Calculated properties

When amorphous Al68P14Si11B7 oxide is calculated with r2SCAN+rVV10 (remark: a learned potential made the glass), the vibrational specific heat (harmonic, T = 100 K) is 0.248 kJ/(kg K), the vibrational specific heat (harmonic, T = 150 K) is 0.412 kJ/(kg K), the vibrational specific heat (harmonic, T = 200 K) is 0.555 kJ/(kg K), the vibrational specific heat (harmonic, T = 250 K) is 0.674 kJ/(kg K), the vibrational specific heat (harmonic, T = 300 K) is 0.771 kJ/(kg K) and the vibrational specific heat (harmonic, T = 400 K) is 0.913 kJ/(kg K). When 80.2ZnO-19.8Al2O3 glass (mol%) is calculated with r2SCAN+rVV10 (remark: a learned potential made the glass), the vibrational specific heat (harmonic, T = 100 K) is 0.247 kJ/(kg K), the vibrational specific heat (harmonic, T = 150 K) is 0.357 kJ/(kg K), the vibrational specific heat (harmonic, T = 200 K) is 0.444 kJ/(kg K), the vibrational specific heat (harmonic, T = 250 K) is 0.512 kJ/(kg K), the vibrational specific heat (harmonic, T = 300 K) is 0.563 kJ/(kg K) and the vibrational specific heat (harmonic, T = 400 K) is 0.630 kJ/(kg K). We ran r2SCAN+rVV10 on Zr0.64Y0.36O1.324N0.331 glass (remark: a learned potential made the glass) and found that its vibrational specific heat (harmonic, T = 500 K) is 0.515 kJ/(kg K) and its vibrational specific heat (harmonic, T = 600 K) is 0.530 kJ/(kg K). When amorphous Si60Al23Ca17 oxynitride with 59% N is calculated with r2SCAN+rVV10 (remark: a learned potential made the glass), the vibrational specific heat (harmonic, T = 100 K) is 0.215 kJ/(kg K), the vibrational specific heat (harmonic, T = 150 K) is 0.369 kJ/(kg K), the vibrational specific heat (harmonic, T = 200 K) is 0.505 kJ/(kg K), the vibrational specific heat (harmonic, T = 250 K) is 0.619 kJ/(kg K), the vibrational specific heat (harmonic, T = 300 K) is 0.714 kJ/(kg K) and the vibrational specific heat (harmonic, T = 400 K) is 0.852 kJ/(kg K). We ran r2SCAN+rVV10 on Si0.88Zr0.12O0.878N0.748 glass (remark: a learned potential made the glass) and found that its vibrational specific heat (harmonic, T = 500 K) is 0.858 kJ/(kg K) and its vibrational specific heat (harmonic, T = 600 K) is 0.916 kJ/(kg K). We ran r2SCAN+rVV10 on Si57C43 glass (2.589 g/cm3) (remark: a learned potential made the glass) and found that its vibrational specific heat (harmonic, T = 100 K) is 0.188 kJ/(kg K), its vibrational specific heat (harmonic, T = 150 K) is 0.365 kJ/(kg K), its vibrational specific heat (harmonic, T = 200 K) is 0.523 kJ/(kg K), its vibrational specific heat (harmonic, T = 250 K) is 0.654 kJ/(kg K), its vibrational specific heat (harmonic, T = 300 K) is 0.756 kJ/(kg K) and its vibrational specific heat (harmonic, T = 400 K) is 0.896 kJ/(kg K). When 44.9ZnO-28.9SnO2-19.3GeO2-7Al2O3 glass (mol%) is calculated with r2SCAN+rVV10 (remark: a learned potential made the glass), the vibrational specific heat (harmonic, T = 100 K) is 0.199 kJ/(kg K), the vibrational specific heat (harmonic, T = 150 K) is 0.293 kJ/(kg K), the vibrational specific heat (harmonic, T = 200 K) is 0.367 kJ/(kg K), the vibrational specific heat (harmonic, T = 250 K) is 0.424 kJ/(kg K), the vibrational specific heat (harmonic, T = 300 K) is 0.466 kJ/(kg K) and the vibrational specific heat (harmonic, T = 400 K) is 0.522 kJ/(kg K). When Ge26Sn10Se64 glass is calculated with r2SCAN+rVV10 (remark: a learned potential made the glass), the vibrational specific heat (harmonic, T = 100 K) is 0.212 kJ/(kg K), the vibrational specific heat (harmonic, T = 150 K) is 0.253 kJ/(kg K), the vibrational specific heat (harmonic, T = 200 K) is 0.273 kJ/(kg K), the vibrational specific heat (harmonic, T = 250 K) is 0.284 kJ/(kg K), the vibrational specific heat (harmonic, T = 300 K) is 0.291 kJ/(kg K) and the vibrational specific heat (harmonic, T = 400 K) is 0.297 kJ/(kg K). When 43.9Ta2O5-56.1ZrO2 glass (mol%) is calculated with r2SCAN+rVV10 (remark: a learned potential made the glass), the vibrational specific heat (harmonic, T = 500 K) is 0.398 kJ/(kg K) and the vibrational specific heat (harmonic, T = 600 K) is 0.412 kJ/(kg K). When amorphous C95H5 at 2.440 g/cm³ is calculated with r2SCAN+rVV10 (remark: a learned potential made the glass), the vibrational specific heat (harmonic, T = 100 K) is 0.119 kJ/(kg K), the vibrational specific heat (harmonic, T = 150 K) is 0.264 kJ/(kg K), the vibrational specific heat (harmonic, T = 200 K) is 0.431 kJ/(kg K), the vibrational specific heat (harmonic, T = 250 K) is 0.601 kJ/(kg K), the vibrational specific heat (harmonic, T = 300 K) is 0.765 kJ/(kg K) and the vibrational specific heat (harmonic, T = 400 K) is 1.06 kJ/(kg K). When 63.9Al2O3-36.1SiO2 glass (mol%) is calculated with r2SCAN+rVV10 (remark: a learned potential made the glass), the vibrational specific heat (harmonic, T = 100 K) is 0.226 kJ/(kg K), the vibrational specific heat (harmonic, T = 150 K) is 0.396 kJ/(kg K), the vibrational specific heat (harmonic, T = 200 K) is 0.547 kJ/(kg K), the vibrational specific heat (harmonic, T = 250 K) is 0.672 kJ/(kg K), the vibrational specific heat (harmonic, T = 300 K) is 0.773 kJ/(kg K) and the vibrational specific heat (harmonic, T = 400 K) is 0.915 kJ/(kg K).